DFT results

Within r²SCAN, orthorhombic Al7 Cu5 Sr1 in No. 44 is found to have a bulk modulus K of 103 GPa.